Formula	Symmetry	Theory	Remark	Result
SrAl₂GeO₆	P-1, #2	DFT (PBEsol)	-	magnetic moment per formula unit 0.00 μB
AcPu₂N₄	Fd-3m, #227	r2SCAN meta-GGA	-	net magnetic moment 7.0 μB per formula unit
Sr₂Be₂SbAs₃	Imm2, #44	DFT (PBE)	-	net magnetic moment 0.00 μB per formula unit
ScHfAl	P6₃/mmc, #194	r2SCAN meta-GGA	-	net moment per formula unit 0.00 μB
VHg₂	I4/mmm, #139	DFT (PBEsol)	-	total spin moment 0.00 μB per formula unit
CrBeP₄	P2/m, #10	r2SCAN meta-GGA	-	magnetic moment per formula unit 0.00 μB
HfTi2VO8	Cm	WC	another spin order may be lower	total magnetic moment per formula unit 1.00 μB
Mo₃Co₃C	Fd-3m, #227	r2SCAN meta-GGA	-	total spin moment 5.80 μB per formula unit
GeTeS	Pmmn, #59	r2SCAN+rVV10	-	net magnetic moment 0.00 μB per formula unit
Cu₂CdO₄	P2/c, #13	r2SCAN+rVV10	-	magnetic moment 0.00 μB per formula unit
rock-salt BaS	Fm-3m	r2SCAN meta-GGA	-	magnetic moment 0.00 μB per formula unit
SrNiPd₄As₃	Cmcm, #63	r2SCAN meta-GGA	-	magnetic moment per formula unit 0.00 μB
NiBr3	R-3	DFT-LDA	-	net magnetic moment per formula unit 1.0 μB
ScGaO3	Pbcn	r2SCAN meta-GGA	-	magnetic moment 0.00 μB/formula unit
CoNiCu	Fmm2, #42	WC	another spin order may be lower	magnetic moment 2.19 μB/formula unit
Ba₇Ho₂Ti₇O₂₄	R3, #146	r2SCAN meta-GGA	4f moments left out	net magnetic moment 0.00 μB/formula unit